When N2TeS2 (C2/m) is calculated with hybrid DFT (HSE06), the calculated least direct gap is 1.80 eV, the calculated band gap with spin-orbit coupling is 0.98 eV and the calculated least direct gap with spin-orbit coupling is 1.70 eV. We ran hybrid DFT (HSE06) on Fr3MgH5 (I4/mcm, No. 140) and found that its calculated least direct gap is 3.13 eV, its calculated band gap with spin-orbit coupling is 3.11 eV and its calculated least direct gap with spin-orbit coupling is 3.11 eV.